DFT results

In2Ga2P3As in Cm, #8 | GFN1-xTB (tight binding) | volume of the conventional unit cell: 387.3 Å³ | number of formula units Z: 2 | volume per atom: 24.21 Å³
orthorhombic germanium disulfide in Fdd2, #43 | r2SCAN+rVV10 | unit-cell volume (72 atoms): 1825 Å³ | volume per atom: 25.35 Å³
Ba4ZnSn11O16 in Pm, #6 | r2SCANh | unit-cell volume: 626.6 Å³ | number of formula units Z: 1 | volume per atom: 19.58 Å³
AuCl in I41/amd | DFT-PBEsol | volume of the unit cell: 395.6 Å³ | number of formula units Z: 8
TaCo2Al in P4/mmm | DFT-PBE | unit cell volume (Z = 1): 51.56 Å³ | volume per atom: 12.89 Å³
Sc3AsTe2 in C2/m, #12 | r2SCAN+rVV10 | unit cell volume (Z = 4): 566.4 Å³
sodium tantalate in R3c, #161 | DFT-PBEsol | cell volume (hexagonal axes, 30 atoms): 355.7 Å³
cesium tin trichloride in Cmc2_1, #36 | r2SCAN+rVV10 | volume of the unit cell: 687.2 Å³ | number of atoms in the cell: 20
CoNiBe2 in P4/mmm, #123 | DFT-r2SCAN | cell volume V (Z = 1): 34.16 Å³ | volume per atom: 8.540 Å³
HfZr2GeO8 in Cm, #8 | SevenNet-0 (machine-learned potential) | volume of the unit cell: 330.8 Å³ | number of atoms in the cell: 24 | volume per atom: 13.78 Å³
vanadium dioxide in C2/c, #15 | r2SCAN+U | volume of the conventional unit cell (12 atoms): 120.7 Å³
BaNiSb2 in Pmma, #51 | DFT-r2SCAN | conventional cell volume (Z = 2): 251.3 Å³